{"compound": "film of nickel monosilicide (011) [Pnma] on tin disulfide (0001) [P-3m1]", "method": "r2SCAN+rVV10", "remark": "this method failed a lab check: work of separation", "W_sep [J m⁻²]": 1.05}
{"compound": "CaMgCu2Ge2", "space_group": "P-3m1", "method": "r2SCAN meta-GGA", "CIELAB lightness": 66, "a* value": -1, "yellowness (b*)": -7, "chroma in the CIE L*a*b* colour space": 7}